Computed values

* orthorhombic Zr4CN [#74]: r2SCAN unit cell volume (Z = 4) 404.2 Å³
* monoclinic PbCaS2 [#12]: PBEsol volume of the unit cell 580.7 Å³, number of atoms in the cell 24
* cubic TiBaO3 [#221]: BLYP unit cell volume (5 atoms) 67.62 Å³
* LaRhIr2Al4 [R-3m]: r2SCAN unit cell volume (hexagonal axes, 24 atoms) 417.1 Å³, volume per atom 17.38 Å³
* monoclinic ordered Ta0.75Nb0.25Al [#6]: MACE-MPA-0 (machine-learned potential) unit cell volume (8 atoms) 131.4 Å³, volume per atom 16.42 Å³
* hexagonal Pd2Ge [#194]: PBE conventional cell volume 92.01 Å³, number of formula units Z 2
* TiVO4 [Cmmm]: PBEsol volume of the unit cell (Z = 2) 120.4 Å³
* MoCuO4-III [#2]: r²SCAN+U unit cell volume 133.9 Å³, number of atoms in the cell 12, volume per atom 11.16 Å³
* trigonal Ge2ZnS2Te [#156]: r2SCAN (remark: doubtful: it relaxed to a cell whose proportions differ from the given one's by over 8%) unit cell volume 155.5 Å³, number of atoms in the cell 6
* rhombohedral NiFe3Mn [#160]: PBEsol (remark: doubtful) unit cell volume (hexagonal axes, Z = 3) 152.7 Å³
* trigonal Mg21Ca11Li2Ge2O36 [#156]: PBE0 volume of the conventional unit cell (Z = 1) 774.7 Å³
* Ag2AlGaTe4 [Pc]: r2SCAN unit-cell volume 490.8 Å³, number of formula units Z 2, volume per atom 30.67 Å³